MgCdZnSe$_{3}$ (space group #160)
functional: r2SCAN
unit cell volume (hexagonal axes): 466.5 Å³
number of formula units Z: 3
volume per atom: 25.92 Å³

Li$_{2}$HgGeS$_{3}$Se (space group #8)
functional: HSE06
cell volume V (Z = 2): 352.8 Å³

LiAlSiS$_{4}$ (space group #7)
functional: r²SCAN+rVV10
cell volume V: 287.0 Å³
number of formula units Z: 2

Ho2O2Se (space group P-3m1)
functional: HSE06
unit cell volume (Z = 1): 84.45 Å³
volume per atom: 16.89 Å³

Fr$_{2}$NaAcI$_{6}$ (space group #225)
functional: r²SCAN+rVV10
volume of the conventional unit cell (Z = 4): 1973 Å³

ordered Ga$_{0.5}$Al$_{0.5}$Sb (space group #115)
functional: PET-OMat-S+D3(BJ) (machine-learned potential)
cell volume V: 116.0 Å³
number of atoms in the cell: 4
volume per atom: 29.00 Å³

bcc V
functional: r2SCAN
cell volume: 26.55 Å³
number of atoms in the cell: 2

In2AlN3 (space group P-3m1)
functional: PET-MAD-S 1.6 (machine-learned potential)
unit cell volume: 66.72 Å³
number of formula units Z: 1

BeO (space group #225)
functional: revTPSS
unit cell volume: 48.27 Å³
number of atoms in the cell: 8

CdIn$_{2}$GeN$_{4}$ (space group #121)
functional: r²SCAN+rVV10
conventional cell volume (Z = 2): 227.0 Å³

CsCl-type LiAg
functional: PBE+D3
cell volume: 29.75 Å³
number of atoms in the cell: 2

MoCo$_{2}$Al (space group #123)
functional: SevenNet-0 (machine-learned potential)
unit cell volume (4 atoms): 49.14 Å³

Ti$_{6}$In$_{2}$O (space group #164)
functional: HSE06
cell volume (Z = 1): 143.7 Å³
volume per atom: 15.96 Å³

blue gold (AuIn$_{2}$)
functional: revPBE+D3(BJ)
volume of the unit cell: 280.8 Å³
number of atoms in the cell: 12
volume per atom: 23.40 Å³

PrRuGe (space group #129)
functional: PBEsol
volume of the conventional unit cell: 120.5 Å³
number of formula units Z: 2

Ca$_{2}$SnS$_{4}$ (space group #55)
functional: PBEsol
conventional cell volume: 310.8 Å³
number of formula units Z: 2
volume per atom: 22.20 Å³

MnFeIn (space group Pnma)
functional: SevenNet-l3i5 (machine-learned potential)
remark: doubtful: it relaxed to a cell whose proportions differ from the given one's by over 8%
cell volume: 188.0 Å³
number of atoms in the cell: 12

CsSbO$_{2}$ (space group #15)
functional: r2SCAN
volume of the unit cell: 385.5 Å³
number of atoms in the cell: 16

MnSe (space group #36)
functional: PBEsol
unit cell volume: 184.6 Å³
number of formula units Z: 4

MgIn (space group #221)
functional: r2SCAN
volume of the unit cell (Z = 1): 45.60 Å³
volume per atom: 22.80 Å³

Tl (space group P63/mmc)
functional: LDA
volume of the conventional unit cell: 55.72 Å³
number of atoms in the cell: 2

Al3As2Sb (space group Pmn21)
functional: PBEsol
volume of the unit cell (12 atoms): 297.6 Å³
volume per atom: 24.80 Å³

ordered Mg$_{0.5}$Cd$_{0.5}$HfRe$_{2}$Fe$_{2}$ (space group #1)
functional: PBEsol
cell volume (12 atoms): 178.6 Å³

NbNi$_{2}$Si (space group #225)
functional: HSE06
conventional cell volume: 200.1 Å³
number of formula units Z: 4